Computed values

Crystal & Space group & Theory & Mean atomic volume [Å3/atom] \\
\hline
In$_2$Au$_{15}$Sr$_2$ & #166 & r2SCAN & 20.4 \\